r²SCAN+rVV10 gives trigonal Ca3TeS2 (space group P-3m1) a calculated least direct gap with spin-orbit coupling of 2.37 eV.

DFT (r2SCAN) predicts that triclinic Rb2PbHfSe4 (space group P-1) (ordered, space group P-1) has a density of 5.969 g/cm³, a mean distance to the nearest neighbour of 2.887 Å, a lattice constant a of 8.622 Å, a lattice constant b of 9.280 Å and a lattice constant c of 10.98 Å.

isotropic Eliashberg theory in r²SCAN gives cubic YIn7 (space group Fm-3m) a superconducting temperature by isotropic Eliashberg theory of 3.1 K.

r²SCAN+rVV10 predicts that a hexagonal Nb2AlC(0001)/triclinic HfZrO4(001) [baddeleyite (001)] junction (remark: this method failed a lab check: work of separation) has a work of separation of 2.74 J/m².

DFT (PBEsol) predicts that tetragonal Cu3NbS4 (space group I-42m) has a formation energy of -0.54 eV per atom.

DFT (r2SCAN) gives tetragonal CeCdSn2 (space group P4/mmm) a plasma frequency of 4.94 eV, a rms Fermi velocity of 5.97 ×10⁵ m/s, a resistivity times mean free path of 13.8 ×10⁻¹⁶ Ω m², a lowest plasma frequency of 4.90 eV, a highest plasma frequency of 5.03 eV and a resistivity times mean free path along best axis of 13.2 ×10⁻¹⁶ Ω m².

DFT (r2SCAN) gives tetragonal Zn6InGa2 (space group P4/mmm) a field gradient Vzz (In) of 5.35 ×10²¹ V/m², a field gradient's asymmetry (In) of 0.00, a quadrupole coupling size (In) of 99.9 MHz, a highest NQR line (In) of 16.7 MHz, a field gradient Vzz (Ga) of -2.38 ×10²¹ V/m² and a field gradient's asymmetry (Ga) of 0.00.

r²SCAN+U predicts that monoclinic Ca2CrO4 (space group C2) has a mean Bader charge (Ca) of 1.59 e, a mean Bader charge (Cr) of 2.08 e and a mean Bader charge (O) of -1.31 e.

DFT (r2SCAN) predicts that orthorhombic Zr4Ni3Ir (space group Pmm2) has a states at the Fermi level of 0.67 per eV per atom.

r²SCAN+rVV10 predicts that monoclinic CsRbFe2Se4 (space group C2) has an electron mass (at 2° from c) of 2.1 m_e, an electron mass (at 2° from the normal to the bc plane) of 9.6 m_e and an electron mass (along b) of 15 m_e.

r²SCAN+rVV10 predicts that a face-centered cubic Pt(111)/cubic Si(111) junction (remark: this method failed a lab check: work of separation) has a work of separation of 3.99 J/m².

PET-OMat-S (machine-learned potential) predicts that tetragonal Cs2Na2STe (space group P4mm) has a bulk modulus of 16 GPa.

PET-OMat-S (machine-learned potential) gives Sc2RuPd (space group P4/mmm) a volume of 17.3 Å³ per atom.

DFT (r2SCAN) gives orthorhombic Sn3GaN (space group Cmcm) (remark: without LO-TO splitting) a highest zone-center phonon frequency of 188 cm⁻¹.

DFT (r2SCAN) gives tetragonal ScFe2B2C (space group I4/mmm) a bulk modulus of 178 GPa.

DFT (r2SCAN) predicts that orthorhombic ThAl (space group Cmcm) has a volume of 27.0 Å³ per atom.

r²SCAN+rVV10 gives C8H22I6N2Sn2 (space group C2/c) a field gradient Vzz (N) of 0.86 ×10²¹ V/m², a field gradient's asymmetry (N) of 0.31, a quadrupole coupling size (N) of 0.426 MHz, a highest NQR line (N) of 0.353 MHz, a field gradient Vzz (Sn) of -7.64 ×10²¹ V/m² and a field gradient's asymmetry (Sn) of 0.19.

PET-MAD-S 1.6+D3(BJ) (machine-learned potential) gives LaAt3 (space group Cmcm) a lowest optical phonon at the zone centre (negative if imaginary) of 28.26 cm⁻¹.

DFT (PBEsol) gives SrPdF6 (space group Fm-3m) a shear modulus (Hill average) of 18.26 GPa, a Young's modulus (Hill average) of 48.95 GPa, an elastic constant C11 of 130.3 GPa, an elastic constant C12 of 11.38 GPa and an elastic constant C44 of 5.89 GPa.

r²SCAN+U gives monoclinic Na3Cu(AsO4)(CO3) (space group P21/m) a net magnetic moment of 0.00 μB per atom.

r²SCAN+rVV10 shifted to the HSE06 gap gives triclinic In2SiSe3 (space group P-1) a refractive index at 589 nm (at 29° from b) of 3.59, a refractive index at 589 nm (at 24° from a) of 3.67 and a refractive index at 589 nm (at 13° from c) of 3.93.

DFT (r2SCAN) gives CeMo2Si2C (space group P4/mmm) a field gradient Vzz (C) of 2.46 ×10²¹ V/m² and a field gradient's asymmetry (C) of 0.00.

r²SCAN+rVV10 with HSE06 band edges predicts that Pnnm RuAs2(010) on Pnma YCrO3(110) has a valence offset (film less substrate) of 1.49 eV and a conduction offset (film less substrate) of -1.95 eV.

hybrid DFT (HSE06) gives Mn2ZrSnO6 (space group R3) a calculated band gap of 3.71 eV.

DFT (r2SCAN) predicts that monoclinic PbYF7 (space group P21) has a nearest neighbours (Pb–F) of 2.05 Å and a nearest neighbours (Y–F) of 2.17 Å.

r²SCAN shifted to the HSE06 gap predicts that rhombohedral Sr2YSbO6 (space group R-3) has a refractive index at long wavelengths of 1.87, an electronic permittivity of 3.49, a refractive index at 589 nm of 1.90, a birefringence at long wavelengths of 0.024, a birefringence at 589 nm of 0.025 and a Abbe number of 48.

DFT (r2SCAN) gives Hf2VSi2 (space group P4/mbm) (remark: doubtful: two programs disagree under PBEsol) an extinction coefficient at 589 nm of 2.852.

DFT (r2SCAN) predicts that W(Al) in amorphous La20Al20O60 (average over sites, Fermi level at the valence band maximum, μ_W from bcc W and μ_Al from fcc Al) (remark: the same calculation in HSE06 failed its lab check; a learned potential made the glass) has a formation energy (charge +3) of -1.41 eV, a formation energy (charge +2) of 0.46 eV, a formation energy (charge +1) of 2.93 eV, a formation energy (charge 0) of 5.69 eV and a formation energy (charge -1) of 9.06 eV.

DFT (r2SCAN) predicts that O(i) diffusion in AlAs (net charge 0) (remark: The program warned of excitonic_instability at the lowest form or on the highest hop, so an electronic state may not be the lowest) has a migration barrier (in all three dimensions) of 1.38 eV.

hybrid DFT (HSE06) predicts that orthorhombic CrSnF5 (space group Immm) has a calculated least direct gap of 3.81 eV and a calculated band gap with spin-orbit coupling of 3.75 eV.

hybrid DFT (HSE06) predicts that Cl(O) in alpha-Al2O3 (remark: the host may rearrange around Cl_O(-1)) has a metastable transition level above valence band (0/-1) of 7.27 eV and a metastable transition level below conduction band (0/-1) of 0.84 eV.

r²SCAN+rVV10 gives I41md NbP(001) on P3121 GeO2(10-11) a shortest distance across of 2.18 Å.